Simulation summary

[r2SCAN+U] CsBaCoF6 [Imma]: unit cell volume (Z = 4) = 674.6 Å³
[MACE-MPA-0 (machine-learned potential)] FeCr2O4 (iron(II) chromite) [Fd-3m]: volume of the conventional unit cell = 624.0 Å³, number of atoms in the cell = 56